First-principles data

When CuMg$_{2}$Ru in P4/mmm (+3% biaxial strain in the (110) plane) is calculated with DFT-HSE06, the computed band gap is 0.00 eV.
When Au$_{6}$Ca$_{2}$Ge in P$\bar{3}$m1 is calculated with DFT-r2SCAN, the computed band gap is 0.00 eV.